{"compound": "YbAu₂", "space_group": "No. 139", "system": "(110) surface, thickness t = 12.9 Å", "method": "PBEsol", "electron work function [eV]": 3.51}
{"compound": "Ni₂Ga", "space_group": "No. 194", "system": "(0001) surface, terminated by NiGa over Ni", "method": "r2SCAN", "electron work function [eV]": 4.68}
{"compound": "TaZn3", "space_group": "Pm-3m", "system": "(110) surface", "method": "r2SCAN", "electron work function [eV]": 4.19}
{"compound": "TiIrGe", "space_group": "P-6m2", "system": "(11-20) surface, 4.2 Å film", "method": "PBEsol", "electron work function [eV]": 4.57}
{"compound": "rock-salt CrTe", "system": "(210) surface", "method": "r2SCAN", "electron work function [eV]": 4.34}
{"compound": "BaHg", "space_group": "No. 221", "system": "(321) surface", "method": "r2SCAN", "electron work function [eV]": 2.43}
{"compound": "Zr₂Ir", "space_group": "No. 140", "system": "(101) surface, terminated by Zr over Ir", "method": "r2SCAN", "electron work function [eV]": 3.75}
{"compound": "Hf₃NbN₄", "space_group": "No. 166", "system": "(11-20) surface, thickness t = 4.7 Å", "method": "HISS", "electron work function [eV]": 3.54}